Computed values

Within DFT-r2SCAN, Au6InGa2 (C2/c) is found to have an EFG V_zz (In) of 13.8 ×10²¹ V/m², an electric field gradient asymmetry η at the indium nucleus of 0.80, a size of the In NMR quadrupolar coupling C_Q of 257 MHz, a highest NQR transition frequency for In of 40.5 MHz, an EFG V_zz (Ga) of 6.77 ×10²¹ V/m² and an electric field gradient asymmetry η at the gallium nucleus of 0.67.

VO(SeO3)·H2O (P-1) was studied in r2SCAN+U+rVV10, where its EFG V_zz (V) equals 1.48 ×10²¹ V/m², its electric field gradient asymmetry η at the vanadium nucleus equals 0.06, its size of the V NMR quadrupolar coupling C_Q equals 1.86 MHz, its highest NQR transition frequency for V equals 0.399 MHz, its EFG V_zz (Se) equals -35.8 ×10²¹ V/m² and its electric field gradient asymmetry η at the selenium nucleus equals 0.12.

Within r2SCAN+rVV10, Cs6K3AlBi4 (P6_3/mmc) is found to have an EFG V_zz (Cs) of 6.75 ×10²¹ V/m², an electric field gradient asymmetry η at the cesium nucleus of 0.24, a size of the Cs NMR quadrupolar coupling C_Q of 0.560 MHz, a highest NQR transition frequency for Cs of 0.119 MHz, an EFG V_zz (K) of -1.64 ×10²¹ V/m² and an electric field gradient asymmetry η at the potassium nucleus of 0.16.

Li2Al2CrSbO8 (Cm) was studied in r2SCAN+U, where its EFG V_zz (Cr) equals -5.10 ×10²¹ V/m², its electric field gradient asymmetry η at the chromium nucleus equals 0.22, its size of the Cr NMR quadrupolar coupling C_Q equals 18.5 MHz and its highest NQR transition frequency for Cr equals 9.32 MHz.

Within r2SCAN+rVV10, Ag3Br3F (Cmcm) is found to have an EFG V_zz (F) of 10.6 ×10²¹ V/m² and an electric field gradient asymmetry η at the fluorine nucleus of 0.72.

Within DFT-r2SCAN, Ca5Ag2Sn (I4/mcm) is found to have an EFG V_zz (Ag) of -4.64 ×10²¹ V/m², an electric field gradient asymmetry η at the silver nucleus of 0.14, an EFG V_zz (Sn) of 3.16 ×10²¹ V/m² and an electric field gradient asymmetry η at the tin nucleus of 0.00.

Within DFT-r2SCAN, Mg2AgAu (P4/mmm) is found to have an EFG V_zz (Mg) of -0.21 ×10²¹ V/m², an electric field gradient asymmetry η at the magnesium nucleus of 0.66, a size of the Mg NMR quadrupolar coupling C_Q of 1.02 MHz, a highest NQR transition frequency for Mg of 0.285 MHz and an electric field gradient asymmetry η at the silver nucleus of 0.00.

Within r2SCAN+rVV10, In2Se (Cmcm) is found to have an EFG V_zz (Se) of -10.3 ×10²¹ V/m² and an electric field gradient asymmetry η at the selenium nucleus of 0.01.

Within DFT-r2SCAN, Ba2Rh3IrGe4 (P-4m2) is found to have an EFG V_zz (Ba) of -12.7 ×10²¹ V/m², an electric field gradient asymmetry η at the barium nucleus of 0.06, a size of the Ba NMR quadrupolar coupling C_Q of 72.7 MHz and a highest NQR transition frequency for Ba of 36.4 MHz.

Sc2Zn16In (R3m) was studied in DFT-r2SCAN, where its EFG V_zz (In) equals -9.48 ×10²¹ V/m², its electric field gradient asymmetry η at the indium nucleus equals 0.00, its size of the In NMR quadrupolar coupling C_Q equals 177 MHz and its highest NQR transition frequency for In equals 29.5 MHz.

Within DFT-r2SCAN, YPd3Au3 (R-3) is found to have an EFG V_zz (Y) of 1.45 ×10²¹ V/m², an electric field gradient asymmetry η at the yttrium nucleus of 0.00, an EFG V_zz (Pd) of 4.30 ×10²¹ V/m², an electric field gradient asymmetry η at the palladium nucleus of 0.91, a size of the Pd NMR quadrupolar coupling C_Q of 68.7 MHz and a highest NQR transition frequency for Pd of 18.4 MHz.

Within DFT-r2SCAN, Ag2TiV2S6 (C2/m) is found to have an EFG V_zz (Ag) of -20.5 ×10²¹ V/m², an electric field gradient asymmetry η at the silver nucleus of 0.02, an EFG V_zz (Ti) of 1.99 ×10²¹ V/m², an electric field gradient asymmetry η at the titanium nucleus of 0.73, a size of the Ti NMR quadrupolar coupling C_Q of 11.9 MHz and a highest NQR transition frequency for Ti of 2.41 MHz.